Computed values

Sr3RuO6 [R-3] (at 300 K) was studied in r2SCAN meta-GGA, where its single-grain lattice thermal conductivity κ_l (a axis, 100 nm grain) equals 3.1 W m⁻¹ K⁻¹, its κ_L ∥ b (within one 100 nm grain) equals 3.1 W m⁻¹ K⁻¹ and its lattice contribution to the thermal conductivity along c within one grain of size 100 nm equals 2.5 W m⁻¹ K⁻¹.

Within r²SCAN+U, MnO6Si2Zn [C2/c] (T = 300 K) is found to have a single-grain lattice thermal conductivity κ_l (a axis, 100 nm grain) of 2.8 W m⁻¹ K⁻¹, a κ_L ∥ b (within one 100 nm grain) of 2.6 W m⁻¹ K⁻¹ and a lattice contribution to the thermal conductivity along c within one grain of size 100 nm of 5.9 W m⁻¹ K⁻¹.

Within r2SCAN meta-GGA, Hf2Pt4Sb4Zr [I-42m] (T = 300 K) is found to have a single-grain lattice thermal conductivity κ_l (a axis, 100 nm grain) of 4.4 W m⁻¹ K⁻¹, a κ_L ∥ b (within one 100 nm grain) of 4.4 W m⁻¹ K⁻¹ and a lattice contribution to the thermal conductivity along c within one grain of size 100 nm of 3.5 W m⁻¹ K⁻¹.

Within r2SCAN meta-GGA, B3F3Li2O4 [P212121] (T = 300 K) is found to have a single-grain lattice thermal conductivity κ_l (a axis, 100 nm grain) of 0.87 W m⁻¹ K⁻¹, a κ_L ∥ b (within one 100 nm grain) of 1.8 W m⁻¹ K⁻¹ and a lattice contribution to the thermal conductivity along c within one grain of size 100 nm of 0.98 W m⁻¹ K⁻¹.

Within r²SCAN+rVV10, Zn5Te4S [Imm2] (at 300 K) is found to have a single-grain lattice thermal conductivity κ_l (a axis, 100 nm grain) of 4.7 W m⁻¹ K⁻¹, a κ_L ∥ b (within one 100 nm grain) of 3.1 W m⁻¹ K⁻¹ and a lattice contribution to the thermal conductivity along c within one grain of size 100 nm of 3.6 W m⁻¹ K⁻¹.

Ba4S3Se [Cmmm] (T = 300 K) was studied in r²SCAN+rVV10, where its single-grain lattice thermal conductivity κ_l (a axis, 100 nm grain) equals 2.9 W m⁻¹ K⁻¹, its κ_L ∥ b (within one 100 nm grain) equals 2.7 W m⁻¹ K⁻¹ and its lattice contribution to the thermal conductivity along c within one grain of size 100 nm equals 3.1 W m⁻¹ K⁻¹.

Within r²SCAN+rVV10, In2Te5 [I4/m] (at 600 K) is found to have a single-grain lattice thermal conductivity κ_l (a axis, 100 nm grain) of 0.77 W m⁻¹ K⁻¹, a κ_L ∥ b (within one 100 nm grain) of 0.77 W m⁻¹ K⁻¹ and a lattice contribution to the thermal conductivity along c within one grain of size 100 nm of 1.1 W m⁻¹ K⁻¹.

Within r²SCAN+U, Co2F6Fe [P42/mnm] (T = 300 K) is found to have a single-grain lattice thermal conductivity κ_l (a axis, 100 nm grain) of 5.7 W m⁻¹ K⁻¹, a κ_L ∥ b (within one 100 nm grain) of 5.7 W m⁻¹ K⁻¹ and a lattice contribution to the thermal conductivity along c within one grain of size 100 nm of 7.8 W m⁻¹ K⁻¹.